At the DFT-r2SCAN level, Hf2SbAs [P63/mmc] shows an unscreened intraband plasma energy of 2.57 eV, a smallest principal Drude plasma energy ħω_p of 2.20 eV, an energy of the lowest plasmon mode of 18.71 eV, an opaque-surface solar absorptance α_sol of 48 %, a luminous transmittance of a 10 nm thick film of 27 % and a hyperbolic bandwidth of 0.00 eV.

According to DFT-r2SCAN, hexagonal Mg3IrIn3Ge2 [P-62m, hexagonal] has an unscreened intraband plasma energy of 4.87 eV, a smallest principal Drude plasma energy ħω_p of 4.19 eV, an energy of the lowest plasmon mode of 13.93 eV, an opaque-surface solar absorptance α_sol of 43 %, a luminous transmittance of a 10 nm thick film of 16 % and a hyperbolic bandwidth of 0.00 eV.

According to DFT-r2SCAN, orthorhombic ScPd6Zn5 [Cmmm, orthorhombic] has an unscreened intraband plasma energy of 5.18 eV, a smallest principal Drude plasma energy ħω_p of 4.03 eV, an energy of the lowest plasmon mode of 11.48 eV, a −ε1/ε2 at 633 nm of 0.24, an opaque-surface solar absorptance α_sol of 38 % and a luminous transmittance of a 10 nm thick film of 29 %.

At the DFT-r2SCAN level, orthorhombic CaYPtZn [Amm2, orthorhombic] shows an unscreened intraband plasma energy of 3.54 eV, a smallest principal Drude plasma energy ħω_p of 3.38 eV, an energy of the lowest plasmon mode of 12.07 eV, a −ε1/ε2 at 633 nm of 0.63, an opaque-surface solar absorptance α_sol of 35 % and a luminous transmittance of a 10 nm thick film of 38 %.